Calculated properties

| Compound | Symmetry | System | Functional | Remark | Result | experiment |
|---|---|---|---|---|---|---|
| tetragonal Zr₂Ta₂GeSi | #99 | with the lattice vectors of Ta₂V₂GeSi | r2SCAN | without LO-TO splitting | highest-frequency Γ mode without LO–TO splitting 485 cm^-1 | - |
| monoclinic Ca₃AlGa₂Si₂TaO₁₄ | #5 | - | PBEsol | - | E_form -2.85 eV/atom | - |
| tetragonal CoNiMg₃₀O₃₂ | #123 | - | r²SCAN+U | - | bulk modulus B0 169 GPa | - |
| hexagonal Gd₃WO₉B | #173 | temp. 300 K | r2SCAN | - | lattice component of thermal conductivity (κl) 2.7 W/(m·K); phonon thermal conductivity of the isotopically pure crystal 2.7 W/(m·K); lattice contribution to the thermal conductivity with 100 nm grains 2.0 W/(m·K); phonon thermal diffusivity 1.1 mm²/s; volumetric specific heat at constant volume 2.47 MJ/(m³ K); heat-capacity-weighted anharmonic linewidth-to-frequency ratio in percent 2.6 | - |
| tetragonal GaNi₂Pd | #123 | - | r2SCAN | - | atomic volume 12.3 Å^3/atom | - |
| orthorhombic Al₂Ga₂N₃P | #35 | - | HSE06 | - | E_form -0.66 eV/atom | - |
| La2Rh | Pnma | spin-orbit: if heavy | r²SCAN with the coupling to phonons | - | Sommerfeld constant from r2SCAN with any spin-orbit coupling correction included 10.15 mJ/(mol K²) | - |
| GeV4S8 | I-4m2 | - | r2SCAN | - | net magnetization 0.00 μ_B/atom | - |
| tetragonal HfVS₄ | #82 | NSP calculation | PBEsol | - | D(E) averaged from about 0.4 eV below to about 0.4 eV above EF 0.877 states/eV per atom; ΔE with respect to the FM-initialized state 88.12 meV per V atom | - |
| hexagonal GaAuHf₄N₂ | #187 | - | r2SCAN | - | imaginary dielectric function ε2 (interband only) at 0.5 eV 41; imaginary dielectric function ε2 (interband only) at 0.75 eV 35; imaginary dielectric function ε2 (interband only) at 1 eV 35; imaginary dielectric function ε2 (interband only) at 1.25 eV 34; imaginary dielectric function ε2 (interband only) at 1.5 eV 30; imaginary dielectric function ε2 (interband only) at 2 eV 21 | - |
| spinel zinc ferrite | - | - | r2SCAN | - | E_form -1.64 eV/atom | formation enthalpy = -1171.6 kJ/mol (298 K) |
| triclinic Au₂Co₂Y₅ | #2 | - | r2SCAN | - | magnitude of the Co spin magnetic moment with spin-orbit coupling 1.28 μ_B | - |